PBEsol run on tetragonal Ca₂LiAsO (P4/mmm, No. 123) finished: volume = 17 Å³/atom